We ran r²SCAN+rVV10 on Mg$_2$In$_2$S$_5$ (P$\bar{3}$m1) and found that its E$_f$ is -1.16 eV per atom.
When Si$_\text{P}$ in In$_3$NP$_2$ (Imm2) (1 out of 10) is calculated with DFT-r2SCAN, the substitution energy is 2.02 eV.